[DFT-HSE06] Ga2In5N7 in P31: calculated minimum vertical gap between the valence and conduction bands = 1.01 eV
[DFT-r2SCAN] AgCsO3Si in C2/m: Si–O nearest-neighbor distance = 1.60 Å, Ag–O nearest-neighbor distance = 2.06 Å, Cs–O nearest-neighbor distance = 3.05 Å
[r2SCAN shifted to the HSE06 gap] Na2(SH)(SeH) in Pmc21: long-wavelength refractive index = 1.65, optical permittivity ε_opt = 2.73, n at 589 nm = 1.69, Δn (long-wavelength limit) = 0.021, Δn(589 nm) = 0.017, Abbe's number = 24
[DFT-r2SCAN] Ge6Os7U4 in Im-3m: maximum on-site magnetic moment = 1.82 μ_B, magnetic polarization J = 0.29 T, absolute spin polarisation at the Fermi level = 63 %, energy of the lowest non-ferromagnetic order relative to the ferromagnetic state = 33 meV per magnetic atom
[DFT-r2SCAN] La2CoPdN in P4/mmm: CIELAB lightness L* = 75, a* = 0.00, b* coordinate in CIELAB colour space = 2, CIELAB chroma C* = 2
[DFT-r2SCAN] Ag4Au8Ba in I4/mmm: 5d-projected local density of states at the Fermi level per eV per barium atom = 0.28, 4d-projected local density of states at the Fermi level per eV per silver atom = 0.039, 5d-projected local density of states at the Fermi level per eV per gold atom = 0.049
[r2SCAN with HSE06 band edges] As2GeO4 in P21/c, Ga_{Ge}, in the growth that favours it most: formation energy with the Fermi level at midgap = 0.70 eV
[DFT-r2SCAN] Mo3Nb2V in P4/mmm: real permittivity ε′ at 633 nm = -1.2, absorptive part ε_2 of the complex permittivity for 633 nm light = 24
[DFT-r2SCAN] EuSiZn in P63/mmc: DOS within ~0.2 eV of E_F = 1.290 states/eV per atom, spin polarisation near the Fermi level = 95.79 %, highest spin magnetic moment among all atomic sites = 6.857 μ_B
[DFT-r2SCAN] Ca8N4Se in F-43m: average energy of the polar longitudinal-optic modes = 44 meV
[r2SCAN+rVV10] stibnite Sb2S3 in Pnma: compression modulus = 29 GPa [lab value: bulk modulus 26.9 GPa]
[DFT-r2SCAN] GaSc in I41/amd: unscreened plasma energy of the conduction electrons = 3.03 eV, lowest of the three principal unscreened plasma energies = 2.23 eV, lowest volume plasmon energy E_p = 14.18 eV, plasmonic figure of merit −ε′/ε″ at 633 nm = 0.36, α_s (opaque sample) = 47 %, T_vis of a 10 nm film = 40 %
[DFT-r2SCAN] Al8CeFe4 in I4/mmm: nearest-neighbour Fe–Fe distance = 2.49 Å, Fe–Al nearest-neighbor distance = 2.54 Å, Ce–Al nearest-neighbor distance = 3.04 Å
[r2SCAN+rVV10] C11H10N2O3 in P21/m: mean atoms-in-molecules (AIM) basin volume for C = 8.8 Å^3, mean atoms-in-molecules (AIM) basin volume for H = 5.8 Å^3, mean atoms-in-molecules (AIM) basin volume for O = 18.9 Å^3, mean atoms-in-molecules (AIM) basin volume for N = 10.9 Å^3
[DFT-r2SCAN] (001)-oriented Aurivillius-phase BaBi2O9Ta2 surface in I4/mmm, BaO-terminated, with 2 O beneath, from the bulk band edges: surface electron affinity (EA) = 0.65 eV
[DFT-r2SCAN] CCrGaMn in P-6m2: largest sphere-integrated spin magnetic moment = 2.67 μ_B, energy of the lowest competing magnetic order relative to the lowest altermagnetic order = -24 meV per magnetic atom
[r2SCAN+rVV10] Rb7Ce3GdMnS12 in C2, (10-2) surface: surface IP = 4.10 eV
[DFT-r2SCAN] CoPtSi in F-43m: Co–Si nearest-neighbor distance = 2.38 Å, Pt–Si nearest-neighbor distance = 2.38 Å
[DFT-r2SCAN] BaGa2O4 in Cmc21: peak center of the strongest Raman line = 484 cm^-1, percent of the area under the Raman spectrum due to the strongest band = 13, absolute Raman scattering efficiency of the strongest line = 28 ×10⁻⁹ per cm per sr, total Raman efficiency S_tot = 210 ×10⁻⁹ per cm per sr, ⟨ε_∞⟩ = 3.29
[DFT-r2SCAN] In2Rh3SnY3 in Amm2, Sn-119 Mossbauer data: δ_IS (Sn, rel. to CaSnO3 or SnO2) = 1.69 mm/s, quadrupole splitting (QS) at the Sn site = 0.18 mm/s, electric field gradient (EFG) V_zz at tin nuclei = -2.00 ×10²¹ V/m², Sn quadrupolar asymmetry parameter η_Q = 0.67
[r2SCAN with HSE06 band edges] AgBiF4 in P4/mmm, S_{F}: (−1/0) level relative to the valence band maximum = 1.86 eV, (−1/0) level's depth below the conduction band minimum = 1.95 eV
[r2SCAN+SOC] tetragonal CsF2H, valence-band holes: thermoelectric power at 900 K and a carrier density of 1e+18 cm⁻³ = 894 μV/K, thermoelectric power at 900 K and a carrier density of 1e+19 cm⁻³ = 695 μV/K, thermoelectric power at 900 K and a carrier density of 1e+20 cm⁻³ = 497 μV/K, thermoelectric power at 900 K and a carrier density of 1e+21 cm⁻³ = 301 μV/K
[DFT-HSE06] defect chalcopyrite Ga2HgSe4: calculated minimum vertical gap between the valence and conduction bands = 1.90 eV, calculated energy gap including spin-orbit interaction = 1.75 eV, calculated min. direct gap (incl. SOC) = 1.75 eV [lab value: smallest direct gap 1.95 eV (thiogallate, 300 K, optical), band gap 1.95 eV (defect chalcopyrite, 298 K)]
[DFT-r2SCAN] ZrRh4Pt7 in P-1: ⟨q_Bader⟩(Zr) = 1.90 e, ⟨q_Bader⟩(Rh) = 0.11 e, ⟨q_Bader⟩(Pt) = -0.34 e
[r2SCAN+rVV10] AlAs(110) grown on hexagonal ZnS(10-10) [4H polytype]: work per unit area to separate the interface into two free surfaces = 0.557 J m-2, shortest interatomic distance across the interface = 2.34 Å, potential step due to the interface dipole = -0.398 eV
[DFT-r2SCAN] Bi2OSr4 in I4mm (remark: signs depend on the cell's orientation): frequency-doubling coefficient d31 = -8.88 pm/V, frequency-doubling coefficient d33 = 5.99 pm/V
[r2SCAN+rVV10 shifted to the HSE06 gap] AgBr6RbTl in C2: calculated absorption onset relative to the band gap = 0.14 eV, direct absorption edge (α = 10 μm⁻¹) = 1.31 eV, ideal solar cell efficiency for a 0.5 μm thick absorber with direct absorption only = 21.0 %
[DFT-r2SCAN] (112)-oriented Ni3Zn surface in I4/mmm: WF = 4.86 eV
[DFT-r2SCAN] O8W2Zr in Pmn21: Fröhlich α (electrons) = 2.94, polaronic binding energy of a conduction electron = 200 meV, electron polaron effective mass = 1.6 m₀, hole–LO-phonon Fröhlich coupling α_h = 6.12, average energy of the polar longitudinal-optic modes = 66 meV
[DFT-HSE06] Ag2P2Si in I-42d: mean atomic volume = 18.4 Å³ per atom
[DFT-r2SCAN] As2MnRbZn in Cccm: magnetic moment = 0.00 μB/atom
[r2SCAN+rVV10] a-Ti0.48Al0.4Hf0.12O1.8 (remark: a learned potential made the glass): optical dielectric constant = 4.31, static dielectric constant κ = 19.5